Computed values

BiCs6SbSe6 (R3m, No. 160), constrained to the Cs6BiSbTe6 lattice by LDA => calculated lowest direct band-gap energy E_dir 1.733 eV
Co6MoTi (I4/mmm, No. 139) by PBEsol => V/N 11.0 Å^3/atom
Al5As5Ba2 (P3m1, No. 156) by r²SCAN => calculated bandgap energy 0.00 eV
AgLiO (F-43m, No. 216) by LDA => lowest zone-centre optic mode frequency (negative when imaginary) 95.71 1/cm
Ru2Y5 (C2/c, No. 15) by r²SCAN => density of states at the Fermi level 0.77 per eV per atom
H4K2O6Te (C2/c, No. 15) by r2SCAN+rVV10 => average K Bader charge 0.88 e, average H Bader charge 0.62 e, average Te Bader charge 3.41 e, average O Bader charge -1.28 e
CLa3Se2 (C2/c, No. 15) by r2SCAN+rVV10 => EFG tensor eigenvalue Vzz for C 1.18 ×10²¹ V/m², EFG asymmetry (C) 0.30, EFG tensor eigenvalue Vzz for Se 1.53 ×10²¹ V/m², EFG asymmetry (Se) 0.89
BaGeN (C2/m, No. 12) by r²SCAN => EFG tensor eigenvalue Vzz for Ba -7.82 ×10²¹ V/m², EFG asymmetry (Ba) 0.35, Ba quadrupolar coupling magnitude 44.6 MHz, highest-frequency Ba NQR line 22.7 MHz, EFG tensor eigenvalue Vzz for Ge -8.09 ×10²¹ V/m², EFG asymmetry (Ge) 0.16
Fe2O9Sr3Ti (P-3m1, No. 164) by HSE06 => calculated bandgap energy 0.00 eV
holmium tritelluride (Cmcm, No. 63) by r2SCAN+rVV10 => modulus of rigidity 25.0 GPa, Young's modulus (Y) 63.8 GPa, Poisson's ratio 0.27, density 7.69 g/cm^3, K 41.9 GPa, universal anisotropy index A^U 2.1
(010) Mg2RaS3 surface (Immm, No. 71), 7.8 Å thick film by PET-MAD-S 1.6 (machine-learned potential) => specific surface energy 0.59 J/m^2
TiW3 (P4/mmm, No. 123) by PET-OMAD-S (machine-learned potential) => V/N 15.5 Å^3/atom
ordered In2Al0.5Ga1.5NAs3 (Cm, No. 8) by r²SCAN => heat of formation -0.32 eV per atom
C5NSc12 (C2/m, No. 12) by r²SCAN => d ln μ/d ln V of the magnetic moment μ 1.14, K 85.1 GPa
Ca2InPd2 (C2/c, No. 15) by r²SCAN => In quadrupolar coupling magnitude 129 MHz, highest-frequency In NQR line 21.5 MHz
F7Mn2Rb3 (I4/mmm, No. 139) by r2SCAN+U => me* 0.51 m0
Cl3Rb (Pnma, No. 62) by r2SCAN+rVV10 shifted to the HSE06 gap => refractive index na at 589 nm 2.26, refractive index along the b axis at 589 nm 1.58, refractive index for 589 nm light polarised parallel to the c-axis 2.10
CuLi (Fd-3m, No. 227) by Meep, on r2SCAN => dense-line contrast of the mask 95.8 %, mask-induced best-focus difference between two pitches 20.4 nm
Ba3Ga2O8Sc (C2/m, No. 12) by r²SCAN => Ga 4p PDOS per atom integrated over occupied states 0.8, Ga 4p-band center vs. VBM (occupied states) -2.77 eV, O 2p PDOS per atom integrated over occupied states 5.1, O 2p-band center vs. VBM (occupied states) -1.56 eV
NiRh4Pt4 (I4/mmm) by r²SCAN => unscreened intraband plasma energy 6.17 eV, quasi-static Q_LSPR (−ε1/ε2) at 633 nm 0.93, fraction of incident sunlight absorbed by an opaque specimen 21 %, luminous transmittance T_lum for a 10 nm thin film 14 %, spectral extent of optical hyperbolicity 0.00 eV, average imaginary part of the interband relative permittivity (800–2500 nm) 78
K2P2Pd (Cmcm, No. 63) by HSE06 + spin-orbit coupling => Seebeck coefficient at zero doping and T = 900 K 325 μV K⁻¹
Pd13Au3 (Amm2) by r²SCAN => work of adhesion to MgO(001) (r2SCAN) 0.93 J/m^2
AsLaSrTe (R3m, No. 160), for T = 600 K by r2SCAN+rVV10 => wavenumber below which vibrational modes carry 50% of the heat current 58 1/cm, wavenumber below which vibrational modes carry 90% of the heat current 100 1/cm
Cu4GeHf3Si (P-6, No. 174) by PET-OMAD-S (machine-learned potential) => V/N 15.0 Å^3/atom